Ge2SeS3 (Cm), electrons by HSE06+SOC → peak τ-scaled power factor σS²/τ at 300 K 3.9 ×10¹⁰ W/(m K² s), peak τ-scaled power factor σS²/τ at 600 K 13 ×10¹⁰ W/(m K² s), peak τ-scaled power factor σS²/τ at 900 K 25 ×10¹⁰ W/(m K² s)
vanadium aluminum antimonide V6AlSb (Amm2, orthorhombic) by r2SCAN meta-GGA → nearest-neighbour spacing d(V–V) 2.48 Å, minimum vanadium–aluminum bond distance d_min 2.61 Å, minimum vanadium–antimony bond distance d_min 2.66 Å
intermetallic RbPdCd3 (R-3m, rhombohedral), (01-12) surface by r2SCAN+rVV10 → E_surf 0.57 J/m²
lithium tetrathioantimonate (P-43m, cubic), biaxial ε∥ = -0.5%, (001) plane by DFT (PBEsol) (remark: doubtful) → static relative permittivity 7.1
TiO2(B) (C2/m) by HSE06 hybrid DFT → computed lowest direct bandgap 4.60 eV; vs measured: TiO2 (anatase, I41/amd): smallest direct gap 3.5 eV
potassium gold sulfide KAuS (I4/mmm, tetragonal) by HSE06 hybrid DFT → computed bandgap energy 2.14 eV
Ag2Cu3F8 (C2/m) by HSE06 hybrid DFT → high-frequency dielectric constant 2.55, index of refraction (n) 1.60, birefringence δ 0.100, sub-bandgap reflectance 0.053, electronic polarizability 14.5 Å³ per formula unit
intermetallic MgLa2Y (P4mm, tetragonal) by HISS → electronic DOS in a window of about ±0.2 eV centered on the Fermi energy 1.050 states/eV per atom, average electron speed at the Fermi level 3.279 10⁵ m/s
intermetallic HfTa2 (P63/mmc, hexagonal) by r2SCAN meta-GGA → hafnium 5d occupation number per atom 2.9, hafnium 5d band centre (filled states only, Fermi level at zero) -1.19 eV, tantalum 5d occupation number per atom 4.1, tantalum 5d band centre (filled states only, Fermi level at zero) -1.54 eV
bismuth magnesium oxide Bi2MgO4 (C2/m, monoclinic), interstitial magnesium (Mg_i) by r2SCAN with HSE06 band edges (remark: further charges may be stable) → number of unpaired electrons in the +2 charge state 0.00, number of unpaired electrons in the +1 charge state 1, number of unpaired electrons in the 0 charge state 0.00
ZnInGaTe2Se2 (C2, monoclinic) by r2SCAN+rVV10 → magnitude of e²qQ/h at the In site 47.6 MHz, highest NQR transition frequency for In 7.87 MHz, Vzz(Ga) 1.07 ×10²¹ V/m², asymmetry parameter of the electric field gradient at Ga 0.60, magnitude of e²qQ/h at the Ga site 4.42 MHz, highest NQR transition frequency for Ga 2.34 MHz
intermetallic Ba3Al5 (P63/mmc, hexagonal) by r2SCAN meta-GGA → formation energy per atom -0.29 eV atom⁻¹
intermetallic SrCu2Au4 (I4/mmm, tetragonal) by r2SCAN meta-GGA → electronic density of states N(EF) with SO coupling 0.39 per eV per atom
B2 YCd (Pm-3m) by r2SCAN with the coupling to phonons → r2SCAN electronic specific heat coefficient γ, including any spin-orbit correction 5.13 mJ/(mol K²)
zinc telluride, migration of the beryllium interstitial, 2+ charge state by r2SCAN meta-GGA (remark: this method missed its lab check) → migration energy for three-dimensional diffusion 0.72 eV
rubidium potassium rhodium fluoride RbK2Rh3F12 (R-3m, rhombohedral) by r2SCAN meta-GGA → me* (∥ ab) 4.2 m_e
intermetallic Sr3Au2In4 (C2/m, monoclinic) by r2SCAN meta-GGA → free-carrier plasma frequency 3.20 eV, rms electron group velocity at EF 4.82 ×10⁵ m/s, ρ0λ product 25.9 ×10⁻¹⁶ Ω m², minimum plasma frequency 2.31 eV, ωp,max 3.96 eV, best-axis ρλ 16.8 ×10⁻¹⁶ Ω m²
BaMg5Sb4 (P-3m1) by r2SCAN+rVV10 → barium 5p occupation number per atom 6.0, barium 5p band centre (filled states only, valence band top at zero) -13.58 eV, antimony 5s occupation number per atom 1.8, antimony 5s band centre (filled states only, valence band top at zero) -8.97 eV, antimony 5p occupation number per atom 5.0, antimony 5p band centre (filled states only, valence band top at zero) -2.05 eV
intermetallic Sc2Pt2In (P4/mbm, tetragonal) by r2SCAN meta-GGA → ε2^inter(3 eV) 12, ε2^inter(5 eV) 8.9
barium zinc oxide (P3121, trigonal), biaxial ε∥ = -2.4%, (10-10) plane by DFT (PBEsol) → CBM effective mass 0.37 m_e
CsCl-type cobalt monoaluminide, +1.5% shear, axes [001] and [110] by r2SCAN+rVV10 → computed bandgap energy 0.00 eV; vs measured: unstrained CoAl (Pm-3m): band gap 0 eV (metallic, no gap)
PtSe2/BiOI bilayer by r2SCAN+rVV10 with HSE06 band edges → conduction band offset ΔEc (positive if lower in BiOI) 0.643 eV
intermetallic YRh2PdGa4 (R-3m, rhombohedral) by r2SCAN meta-GGA → spectral reflectance R(λ) at 450 nm 43 %, spectral reflectance R(λ) at 550 nm 50 %, spectral reflectance R(λ) at 633 nm 53 %, spectral reflectance R(λ) at 650 nm 53 %
intermetallic RuPt3Cu2Al2 (Fmmm, orthorhombic) by r2SCAN meta-GGA → density ρ 13.32 g/cm3, mean NN distance 2.592 Å, a 6.012 Å, unit-cell edge length b 8.445 Å, unit-cell edge length c 8.515 Å, average nearest-neighbor distance around Pt (CN = 12) 2.732 Å